Q: What does the study of a defect (r2SCAN, against HSE06's band edges) give for interstitial H in Cu2ZnSnO4 [P2/c]?
A: The defect's formation energy in mid-gap, under the growth that favours it is 1.25 eV.

Q: What does the study of a defect (r2SCAN+rVV10, against HSE06's band edges) give for the H_i defect in rhombohedral B2SSe [R3m]?
A: The defect's formation energy in mid-gap, under the growth that favours it is 2.37 eV.

Task: estimate the the study of a defect (r2SCAN, against HSE06's band edges, with one trapped carrier's self-interaction removed) result for Be on Ga's site in calcium-ferrite-type CaGa2O4 [Pnma].
Answer: defect's formation energy in mid-gap, under the growth that favours it 1.74 eV

Task: estimate the the study of a defect (r2SCAN, against HSE06's band edges) result for the Cu_Ga defect in monoclinic AlGaGeN4Zn [P2_1].
Answer: defect's formation energy in mid-gap, under the growth that favours it 3.76 eV